Computed values

At the GGA-PBEsol level, Cs3AuGe4 (Pmmn) shows a CBM effective mass of 0.92 mₑ.

At the HSE06 + SOC level, LiLaGe₂ (Pnma, #62) shows an intrinsic thermopower at 300 K with a scattering rate proportional to the density of states of 5 μV/K, an intrinsic thermopower at 600 K with a scattering rate proportional to the density of states of -3 μV/K and an intrinsic thermopower at 900 K with a scattering rate proportional to the density of states of -8 μV/K.